Y-Ru-Cu compound YRuCu [No. 63], recoil-free γ-ray resonance absorption by ruthenium-99 / r2SCAN meta-GGA / δIS (Ru, rel. to Ru metal) 0.01 mm/s / Ru Mössbauer quadrupole coupling constant e²qQ -0.55 mm/s / Ru-site Vzz -7.15 ×10²¹ V/m² / quadrupole asymmetry parameter for ruthenium 0.74